Simulation summary

- Sr2RhIrO8 (P-1): r2SCAN shifted to the HSE06 gap n(0) 2.75, high-frequency dielectric constant 7.55, RI at 589 nm 3.14, long-wavelength Δn 0.700, birefringence Δn at 589 nm 1.429, threshold energy for direct absorption of 1 per micrometer 1.19 eV
- C22H24N2NiO8 (P-1): r2SCAN+rVV10 modulus of the nickel nuclear quadrupole coupling e²Qq/h 9.63 MHz, highest-frequency Ni NQR line 5.42 MHz
- Zn4Al3 (C2/m): r2SCAN electron occupation of the 3d subshell per zinc atom 10, mean energy of the filled zinc 3d states measured from the Fermi level -7.96 eV, electron occupation of the 3p subshell per aluminum atom 2.7, mean energy of the filled aluminum 3p states measured from the Fermi level -4.22 eV
- CaCo3(P2O7)2 (P21/c): r2SCAN+U rigidity modulus 51.5 GPa, Young's modulus 132 GPa, Poisson's ratio σ 0.28, ρ 3.78 g/cc, bulk modulus B 100 GPa, universal elastic anisotropy (AU) 0.21
- Sr2HgSn (P4/mmm): PBEsol average volume per atom 31.3 Å3/atom
- Hf2Ni2Ir4B (I4/mmm): r2SCAN unscreened free-carrier plasma energy ħω_p 2.81 eV, lowest principal unscreened plasma frequency 2.14 eV, lowest plasmon energy 14.52 eV, solar absorptance of an opaque sample 46 %, visible transmittance T_vis at a film thickness of 10 nm 14 %, spectral extent of optical hyperbolicity 0.00 eV
- Na2Sm2PaS6 (C2/m): r2SCAN+rVV10 (remark: 4f levels left out) energy above the ground-state hull 43 meV/atom, ρ 4.58 g/cc, total moment (4f moments not included) 1 μB per formula unit, formation energy E_f calculated with spin–orbit coupling (SOC) -2.010 eV/atom
- Sr0.5Ba0.5MoO4 (I41/a), random solid solution: r2SCAN formation energy from the elements -2.76 eV/atom